Simulation summary

Calculations on TiSnGe₄O₁₂ in C2, No. 5 with rigid-ion Morse (force field) yield a unit-cell volume (36 atoms) of 479.5 Å³ and a volume per atom of 13.32 Å³. Calculations on LiPd₂In in Fm-3m, No. 225 with DFT-r2SCAN yield a volume of the conventional unit cell of 248.5 Å³, a number of formula units Z of 4 and a volume per atom of 15.53 Å³. Calculations on AuGeTe in P1 with r2SCAN+rVV10 yield a unit cell volume (Z = 2) of 160.1 Å³. With SevenNet-l3i5 (machine-learned potential), we obtain for CdZrCSe in P3m1, No. 156 a volume of the conventional unit cell of 95.25 Å³, a number of formula units Z of 1 and a volume per atom of 23.81 Å³. Calculations on HgZn₃Te₄ in P3m1, No. 156 with SevenNet-l3i5+D3(BJ) (machine-learned potential) yield a unit-cell volume of 239.2 Å³, a number of atoms in the cell of 8 and a volume per atom of 29.90 Å³. Calculations on LaNbO4 in I41/a with MACE-MPA-0 (machine-learned potential) yield a cell volume V (Z = 4) of 348.6 Å³. Calculations on ilmenite-type nickel(II) titanate with MS2 yield a cell volume V (hexagonal axes) of 299.4 Å³, a number of atoms in the cell of 30 and a volume per atom of 9.980 Å³. With r2SCAN+rVV10, we obtain for LiMn3Se2S4 in P-3m1 a volume of the unit cell of 180.0 Å³ and a number of formula units Z of 1. Calculations on HfCuSn in P6₃/mmc, No. 194 with DFT-r2SCAN yield a conventional cell volume of 108.8 Å³ and a number of formula units Z of 2. Calculations on KFeZrS₃ in Cmcm, No. 63 with DFT-r2SCAN yield a unit cell volume (24 atoms) of 524.9 Å³. Calculations on barium orthotitanate (Ba₂TiO₄) in Cmcm, No. 63 with r2SCAN+rVV10 yield a unit-cell volume (Z = 4) of 424.2 Å³ and a volume per atom of 15.15 Å³. With DFT-r2SCAN, we obtain for ZnS in P42/mnm a volume of the unit cell (Z = 4) of 164.6 Å³. Calculations on Nb4Ag3Au5 in I4mm with MACE-MPA-0 (machine-learned potential) yield a unit cell volume of 429.1 Å³, a number of formula units Z of 2 and a volume per atom of 17.88 Å³. With DFT-r2SCAN, we obtain for WMo in Cmme, No. 67 a unit cell volume (8 atoms) of 126.7 Å³. With optB88-vdW, we obtain for GeSb₂S₂Te₂ in R3m, No. 160 a unit cell volume (hexagonal axes, 21 atoms) of 589.1 Å³. With DFT-r2SCAN, we obtain for Mg₂Cu in Fddd, No. 70 a unit cell volume (Z = 16) of 853.9 Å³. Calculations on BeTiSi in P6₃/mmc, No. 194 with DFT (LDA) yield a cell volume (Z = 2) of 72.52 Å³. Calculations on CdV₂B₂O₇ in R-3c, No. 167 with PBE+U yield a cell volume V (hexagonal axes, 72 atoms) of 1062 Å³. Calculations on bismuth(III) oxide (Bi₂O₃) in C2/c, No. 15 with DFT-PBE yield a conventional cell volume (40 atoms) of 698.0 Å³. Calculations on Ta2O5 in P-1 with PET-MAD-S 1.6+D3(BJ) (machine-learned potential) (remark: doubtful: a label or description may not fit the structure that was computed) yield a unit cell volume of 95.96 Å³ and a number of formula units Z of 1. With PET-OMAD-S (machine-learned potential), we obtain for AgAu₂TeSe₃I in Cm, No. 8 a cell volume V of 433.7 Å³, a number of atoms in the cell of 16 and a volume per atom of 27.11 Å³. With PBE+D3, we obtain for NaCl-type cesium chloride (remark: doubtful) a unit-cell volume (8 atoms) of 318.9 Å³. With DFT-PBEsol, we obtain for Ba₃ZrTi₂Se₉ in P4mm, No. 99 a unit-cell volume of 390.8 Å³ and a number of formula units Z of 1. Calculations on ZrAg3 in Pm-3m with PET-OMat-S (machine-learned potential) yield a volume of the conventional unit cell (4 atoms) of 77.81 Å³ and a volume per atom of 19.45 Å³.